DFT results

Ba2CdTe3 [Pnma, No. 62] / r²SCAN+rVV10, averaged at 300 K / average hole effective mass 0.94 m0
Mg2TaN3 [Cc] / r²SCAN+rVV10 / total magnetic moment per atom 0.00 μB per atom